PBEsol predicts that CsSbN [C2/m] has a volume per atom of 35 Å³ per atom.